DFT results

- barium magnesium titanium oxide (BaMgTi₂O₆) (Pmm2, orthorhombic): DFT-PBE unit-cell volume (10 atoms) 141.4 Å³
- silver manganese fluoride (Ag₂MnF₆) (P4₂/mnm, tetragonal): DFT-PBE unit cell volume 278.8 Å³, number of formula units Z 2
- titanium rhenium silicide (Ti₂ReSi₆) (C222, orthorhombic): DFT-r2SCAN unit cell volume (Z = 2) 242.1 Å³
- delta-CdI₂O₆: SevenNet-0+D3(BJ) (machine-learned potential) volume of the conventional unit cell 557.4 Å³, number of formula units Z 4, volume per atom 15.48 Å³
- SrZrAs₂O₈ (C2/m, monoclinic): MACE-MPA-0 (machine-learned potential) cell volume (24 atoms) 381.1 Å³
- titanium tungsten platinum silicide (TiWPt₂Si₂) (P2₁/m, monoclinic): PET-OMat-S (machine-learned potential) cell volume V (12 atoms) 177.6 Å³
- Zn2GeSiSb4 (I-4): DFT-HSE06 volume of the conventional unit cell 449.4 Å³, number of atoms in the cell 16
- indium bismuth antimonide (In₄Bi₃Sb) (I4mm, tetragonal): DFT-HSE06 unit cell volume (16 atoms) 483.2 Å³
- hafnium zirconium oxide (Hf₃ZrO₆) (Cmm2, orthorhombic): DFT-r2SCAN volume of the unit cell 221.0 Å³, number of formula units Z 2
- tin cadmium zinc selenide (Sn₂CdZnSe₄) (I4̄2m, tetragonal): PET-OMat-S (machine-learned potential) unit-cell volume 519.2 Å³, number of formula units Z 2
- PdNiGaAg intermetallic (Cm, monoclinic): DFT-PBE unit cell volume 118.3 Å³, number of atoms in the cell 8
- Pt₃Ag₅ intermetallic (R3̄m, rhombohedral): DFT-PBEsol cell volume V (hexagonal axes) 380.1 Å³, number of formula units Z 3
- SrAu₄In₄ intermetallic (P4/nbm, tetragonal): DFT-r2SCAN volume of the unit cell 445.7 Å³, number of atoms in the cell 18
- cesium rubidium iron hydride (CsRbFeH₄) (I4̄m2, tetragonal): DFT-PBEsol unit cell volume 305.8 Å³, number of formula units Z 2
- GdNi₃ intermetallic (P6₃/mmc, hexagonal): DFT-r2SCAN volume of the conventional unit cell (24 atoms) 342.5 Å³
- Fr₃Ra₂SbBr₄ (R3̄m, rhombohedral): r2SCAN+rVV10 volume of the conventional unit cell (hexagonal axes) 1196 Å³, number of atoms in the cell 30
- tantalum iron aluminum carbide (Ta₃FeAl₂C) (Fd3̄m, cubic): DFT-PBE volume of the unit cell 1557 Å³, number of atoms in the cell 112
- L21 Co₂ZnGe: r2SCAN+rVV10 unit cell volume 182.4 Å³, number of atoms in the cell 16, volume per atom 11.40 Å³
- silver antimonide (AgSb) (P6₃/mmc, hexagonal): DFT-PBEsol conventional cell volume 91.72 Å³, number of atoms in the cell 4
- tin selenide (SnSe₅) (C2/m, monoclinic): MACE-MPA-0+D3(BJ) (machine-learned potential) unit cell volume 301.4 Å³, number of formula units Z 2
- Bi₁₅CuTi₁₅MoO₅₆ (P1, triclinic): DFT-r2SCAN volume of the unit cell 1133 Å³, number of atoms in the cell 88
- Cd5S2Te3 (I-4m2): Stillinger-Weber (force field) unit-cell volume 602.0 Å³, number of formula units Z 2
- ordered Sc₀.₂₅In₀.₂₅Al₀.₅N (R3m, rhombohedral): PET-MAD-S 1.6 (machine-learned potential) cell volume V (hexagonal axes) 242.1 Å³, number of atoms in the cell 24
- yttrium scandium indium nitride (Y₂Sc₂InN₅) (C2, monoclinic): DFT-r2SCAN unit-cell volume 520.3 Å³, number of formula units Z 4, volume per atom 13.01 Å³
- barium platinum zinc germanide (Ba₂PtZn₃Ge₄) (P4̄m2, tetragonal): DFT-r2SCAN cell volume 214.9 Å³, number of formula units Z 1
- RuCo₂Ni intermetallic (Pmm2, orthorhombic): DFT-PBE volume of the conventional unit cell 46.72 Å³, number of atoms in the cell 4
- CuIrS2 (C2/m): DFT-HSE06 conventional cell volume 269.9 Å³, number of atoms in the cell 16
- BaSrSbVO6 (Pm): PET-OMat-S (machine-learned potential) (remark: doubtful: it relaxed to a cell whose proportions differ from the given one's by over 8%) volume of the conventional unit cell 172.5 Å³, number of formula units Z 1
- LaSc₅ intermetallic (Cm, monoclinic): DFT-r2SCAN unit-cell volume 322.6 Å³, number of formula units Z 2
- ThIr3 (R-3m): DFT-PBE unit cell volume (hexagonal axes) 667.8 Å³, number of formula units Z 9
- SrAg₂GeS₄ (I222, orthorhombic): DFT (LDA) unit cell volume (Z = 2) 335.3 Å³
- InSiO3 (P-31m): MS-PBEl unit cell volume 138.0 Å³, number of formula units Z 2, volume per atom 13.80 Å³